First-principles data

Task: estimate the r²SCAN result for WRh3Pt (space group P-1).
Answer: ΔE_hull 78 meV atom⁻¹, cohesive energy 6.18 eV/atom, D(EF) 0.97 per eV per atom, unrenormalised electronic heat capacity coefficient 11.40 mJ/(mol K²), mass per unit volume 15.88 g/cm3 and DFT+SOC formation energy -0.178 eV/atom

Q: What does r²SCAN give for V3Ga2Al (space group Cmmm)?
A: The cohesive energy is 4.19 eV/atom, the D(EF) is 0.51 per eV per atom, the unrenormalised electronic heat capacity coefficient is 7.26 mJ/(mol K²) and the mass per unit volume is 6.11 g/cm3.

Task: estimate the PBEsol+DMFT result for WVSi2 (space group P-6m2, #187).
Answer: Sommerfeld parameter γ 6.524 mJ/(mol K²)

Q: What does r²SCAN give for Zr2Ni6Zn (space group P-3m1, #164)?
A: The ΔE_hull is 92 meV atom⁻¹, the cohesive energy is 4.86 eV/atom, the D(EF) is 0.57 per eV per atom, the unrenormalised electronic heat capacity coefficient is 12.06 mJ/(mol K²) and the mass per unit volume is 8.36 g/cm3.

Q: What does PBEsol+DMFT give for Sr2Cu2O5 (space group Pbam, #55) (-2.4% uniaxial strain along [100])?
A: The Sommerfeld parameter γ is 3.807 mJ/(mol K²).

Q: What does r²SCAN give for Hf6ZnIn (space group P4/mmm)?
A: The ΔE_hull is 45 meV atom⁻¹, the cohesive energy is 5.38 eV/atom, the D(EF) is 0.82 per eV per atom, the unrenormalised electronic heat capacity coefficient is 15.52 mJ/(mol K²), the mass per unit volume is 12.61 g/cm3 and the DFT+SOC formation energy is -0.119 eV/atom.

Q: What does r²SCAN give for Ti4FeRu5 (space group P4/mmm)?
A: The ΔE_hull is 8 meV atom⁻¹, the cohesive energy is 6.15 eV/atom, the D(EF) is 0.27 per eV per atom, the unrenormalised electronic heat capacity coefficient is 6.4 mJ/(mol K²) and the mass per unit volume is 8.80 g/cm3.

Q: What does r²SCAN give for alpha-Mg2GeO4?
A: The 50 K vibrational entropy is 3.5 J/(mol K), the 100 K vibrational entropy is 18.9 J/(mol K), the 200 K vibrational entropy is 64.4 J/(mol K), the 298 K vibrational entropy is 109.2 J/(mol K), the 600 K vibrational entropy is 210.7 J/(mol K) and the 1000 K vibrational entropy is 294.7 J/(mol K).

Q: What does r²SCAN give for Ir6Be5Si (space group Immm, #71)?
A: The ΔE_hull is 0.0 meV atom⁻¹, the cohesive energy is 6.21 eV/atom, the D(EF) is 0.42 per eV per atom, the unrenormalised electronic heat capacity coefficient is 11.8 mJ/(mol K²), the mass per unit volume is 15.24 g/cm3 and the DFT+SOC formation energy is -0.657 eV/atom.

Task: estimate the r²SCAN result for Fe3NiPt12 (space group P4/mmm, #123).
Answer: ΔE_hull 11 meV atom⁻¹, cohesive energy 5.67 eV/atom, D(EF) 0.69 per eV per atom, unrenormalised electronic heat capacity coefficient 25.9 mJ/(mol K²), mass per unit volume 18.26 g/cm3 and DFT+SOC formation energy -0.229 eV/atom

Task: estimate the r2SCAN+rVV10 result for SbOF3 (space group P-1).
Answer: Cv(50 K) 21.5 J/(mol K), Cv(100 K) 46.5 J/(mol K), Cv(200 K) 79.0 J/(mol K), Cv(298 K) 96.5 J/(mol K), Cv(600 K) 115.5 J/(mol K) and Cv(1000 K) 121.0 J/(mol K)

Q: What does r²SCAN give for Sc3Mg7 (space group C2/m, #12)?
A: The ΔE_hull is 8 meV atom⁻¹, the cohesive energy is 2.43 eV/atom, the D(EF) is 0.70 per eV per atom, the unrenormalised electronic heat capacity coefficient is 16.5 mJ/(mol K²) and the mass per unit volume is 2.22 g/cm3.

Q: What does r²SCAN give for Sc3Ir2Ga3 (space group P-62m, #189)?
A: The ΔE_hull is 156 meV atom⁻¹, the cohesive energy is 5.12 eV/atom, the D(EF) is 0.47 per eV per atom, the unrenormalised electronic heat capacity coefficient is 8.88 mJ/(mol K²), the mass per unit volume is 8.48 g/cm3 and the DFT+SOC formation energy is -0.753 eV/atom.

Q: What does PBEsol+DMFT give for Nb2V3N5 (space group P-6m2, #187)?
A: The Sommerfeld parameter γ is 2.42 mJ/(mol K²).

Q: What does PBEsol+DMFT give for ScTiCu (space group P4/nmm)?
A: The Sommerfeld parameter γ is 12.684 mJ/(mol K²).

Task: estimate the r2SCAN+rVV10 result for BaZnTiSe4 (space group P4/nbm, #125).
Answer: Cv(50 K) 71.4 J/(mol K), Cv(100 K) 121.1 J/(mol K), Cv(200 K) 154.7 J/(mol K), Cv(298 K) 164.5 J/(mol K), Cv(600 K) 172.2 J/(mol K) and Cv(1000 K) 173.6 J/(mol K)